Compound  Symmetry  Case  Theory  γ [mJ/(mol K²)]
CoVBaP2  I-4m2  under an applied pressure of 1.5 GPa  PBEsol+DMFT  23.400
AgMo4  I4/m  -  PBEsol+DMFT  11.820
Cu4PtRh  P4/mmm  -  PBEsol+DMFT  13.110
TaRuPb2O6  P4/mmm  -  PBEsol+DMFT  25.87